DFT results

Task: estimate the r2SCAN+rVV10 with HSE06 band edges result for R-3m RbSmS2(10-11) on P4/nmm PrSF(001) (remark: 4f levels left out).
Answer: valence offset (film less substrate) 0.29 eV and conduction offset (film less substrate) 1.30 eV

Q: What does rev-vdW-DF2 give for 3R-WS₂ [R3m] (at 3 GPa)?
A: The lattice constant a is 3.152 Å, the lattice constant c is 17.81 Å, the density is 8.058 g/cm³, the mean distance to the nearest neighbour is 2.408 Å, the shortest distance from W to its first shell of neighbours is 2.408 Å and the longest distance from W to its first shell of neighbours is 2.409 Å.
As measured, WS2 (3R, R3m) at ambient pressure has a = 3.16, c = 18.45 Å and a density of 7.73 g/cm³.

Task: estimate the HSE06+SOC result for ZnS0.6875Se0.3125/AlP on Al0.8125Ga0.1875P(110).
Answer: hole barrier from the first layer into the second -0.359 eV, calculated first layer's gap 2.926 eV and calculated second layer's gap 2.243 eV

Task: estimate the r2SCAN+rVV10 result for MnCr₂Se₆ [C2/m] (at 600 K) (remark: metallic, and in good metals electrons carry most of the heat; the lattice part leaves out scattering by electrons, so may be too high).
Answer: lattice thermal conductivity 3.1 W/(m K), isotopically pure lattice thermal conductivity 3.2 W/(m K), lattice thermal conductivity in 100 nm grains 2.5 W/(m K), lattice thermal diffusivity 1.6 mm²/s, isochoric heat capacity 1.99 MJ/(m³ K) and heat capacity weighted anharmonic linewidth percent of frequency 2.6

Task: estimate the HSE result for LiCoInF₆ [P4₂nm].
Answer: calculated band gap 4.44 eV

Q: What does r2SCAN+D3(BJ)-ATM give for TiTa₂SnS₈ [P2/m] (on the lattice of TiTa2VS8)?
A: The calculated band gap is 0.00 eV.

Q: What does r2SCAN+rVV10 give for RbKNiH₆ [P3m1]?
A: The formation energy is -0.23 eV per atom.

Task: estimate the PET-OMat-S (machine-learned potential) result for ordered MgS₀.₈Se₀.₂ [R3m].
Answer: volume 23.8 Å³ per atom